r²SCAN (on a learned potential's structures, which DFT didn't relax again where its forces were small, with any size correction from that potential's own relaxations) run on Li3TaO4 (space group I-43m), ion: H, by: interstitial, directions: 3 finished: hydrogen interstitial migration energy for three-dimensional diffusion = 0.23 eV